DFT results

* trigonal TlCrTe₂ [P3̄m1]: r2SCAN+rVV10 EF-referenced center of mass of the occupied Te 5s partial DOS -11.47 eV, number of electrons in occupied 5p states per Te atom 4.4, EF-referenced center of mass of the occupied Te 5p partial DOS -2.97 eV
* C2H6BaN8O4 [C2/c]: r2SCAN+rVV10 shifted to the HSE06 gap refractive index in the long-wavelength limit 1.71, high-frequency relative permittivity 2.93, index of refraction n for 589 nm light 1.74, zero-frequency electronic birefringence Δn(0) 0.251, Δn(589 nm) 0.267, reciprocal dispersive power 42
* monoclinic Ba₂Ca(BO₃)₂ [C2/m]: hybrid DFT (HSE06) computed minimum direct energy gap 5.90 eV
* monoclinic GeVMoO₆ [Pc]: r2SCAN+U 44 component of the elastic stiffness tensor in Voigt notation 134 GPa, 55 component of the elastic stiffness tensor in Voigt notation 133 GPa, 66 component of the elastic stiffness tensor in Voigt notation 219 GPa, 15 component of the elastic stiffness tensor in Voigt notation -7.7 GPa, 25 component of the elastic stiffness tensor in Voigt notation 1.7 GPa, 35 component of the elastic stiffness tensor in Voigt notation -3.0 GPa
* monoclinic Mg₆TeS₅ [Pm]: DFT (PBEsol) vL (polycrystal) 5.446 km/s, polycrystalline shear wave velocity 2.546 km/s, Debye temperature from elastic constants 295.4 K
* cubic Li₂Pt₃B [P4₃32]: DFT (r2SCAN) interband contribution to ε2 at 3 eV 10, interband contribution to ε2 at 5 eV 4.7
* Mn2N [C2/m]: DFT (r2SCAN) average Mn Bader charge 0.79 e, average N Bader charge -1.58 e
* Cu2GeSe2S [Imm2]: DFT (r2SCAN) heat of formation -0.31 eV/atom
* zinc-blende InP [F-43m], Cd on In's site next to Mg on In's site: DFT (r2SCAN) E_rel (lowest found at r = 5.91 Å, q = -2, zero at the nearest pair) -0.10 eV
* CoRu4Al5 [P4/mmm]: DFT (r2SCAN) rigidity modulus 115 GPa, elastic modulus 292 GPa, Poisson's ratio ν 0.27, theoretical density 7.68 g cm⁻³, bulk modulus −V(∂P/∂V) 207 GPa, universal elastic anisotropy (AU) 0.21
* monoclinic Ba₃UO₆ [P2₁/c]: DFT (r2SCAN) ΔE_hull 0.0 meV per atom, energy of cohesion 6.15 eV/atom, theoretical density 6.68 g cm⁻³, ΔHf (incl. SOC) -3.318 eV/atom [lab value: Ba3UO6 (phase not stated): formation enthalpy -3210.4 kJ/mol (298.15 K, solution calorimetry)]
* orthorhombic ScSbO₄ [Cmmm]: AK13 mean clamped-ion dielectric constant 4.024, long-wavelength index of refraction (isotropic average) 2.006
* TlAlBr4 [P2/c]: r2SCAN+SOC valence-band spin-splitting energy 0.00 meV, valence-band spin-splitting constant 0.00 eV Å, spin splitting of the conduction band 0.00 meV, spin-splitting parameter α of the conduction band 0.00 eV Å
* rhombohedral LiTaO₃ [R3c], H hopping between interstitial positions, rhombohedral, q = +1: hybrid DFT (HSE06) [1 1̄ 1̄] migration barrier 0.54 eV
* orthorhombic In₃PSb₂ [Imm2]: AM05 lowest zone-centre optic mode frequency (negative when imaginary) 38.16 cm^-1
* monoclinic Gd₅Ru₂O₁₂ [C2/m]: DFT (r2SCAN) αa (300 K) 5.8 ppm/K, thermal expansion coefficient along the b axis at 300 K 8.4 ppm/K, lattice thermal expansion coefficient (1/c)(dc/dT) at 300 K 5.1 ppm/K